Computed values

r²SCAN+D3(BJ) predicts that Al2PAsO8 (Cmmm) has a unit cell volume of 201.8 Å³ and a number of formula units Z of 2.
r²SCAN+rVV10 gives trigonal LaNiO6I (#149) a unit cell volume (9 atoms) of 119.7 Å³ and a volume per atom of 13.30 Å³.
r2SCAN gives tetragonal VFe2 (#139) a unit cell volume (6 atoms) of 73.68 Å³ and a volume per atom of 12.28 Å³.
r²SCAN+U gives Ca2V3O9 (Cc) a unit cell volume (56 atoms) of 697.2 Å³.
r2SCAN gives orthorhombic Mn4Fe2Si3Ge3 (#44) a unit cell volume of 342.4 Å³ and a number of formula units Z of 2.
r2SCAN predicts that tetragonal silver aluminium selenide (#115) has a unit cell volume (Z = 1) of 98.35 Å³.
r²SCAN+rVV10 gives tetragonal Li6SiWTe8 (#111) a unit cell volume (Z = 1) of 537.9 Å³.
WC predicts that alpha-cristobalite SiO2 (P41212) has a unit cell volume of 156.4 Å³ and a number of atoms in the cell of 12.
r2SCAN predicts that marcasite ruthenium diphosphide has a unit cell volume of 87.48 Å³, a number of formula units Z of 2 and a volume per atom of 14.58 Å³.
HSE06+D3 gives hexagonal NaSnP (#186) a unit cell volume of 142.7 Å³ and a number of formula units Z of 2.
PET-OMat-S (machine-learned potential) gives tetragonal FeCo2PdN (#123) a unit cell volume of 55.70 Å³, a number of formula units Z of 1 and a volume per atom of 11.14 Å³.
EAM (force field) gives orthorhombic Fe2Ni5 (#71) a unit cell volume (14 atoms) of 155.6 Å³.